Simulation summary

TiAgAuIn in I-4m2, tetragonal
functional: DFT-r2SCAN
zz component of the In electric-field-gradient tensor in its principal axis system: 4.03 ×10²¹ V/m²
asymmetry parameter of the electric field gradient at In: 0.00
unsigned quadrupole coupling constant (QCC) of In: 75.3 MHz
highest NQR transition frequency for In: 12.5 MHz